Computed values

vdW-DF2 run on MnO3Pt [R-3] finished: maximum atom-resolved spin moment = 4.342 Bohr magnetons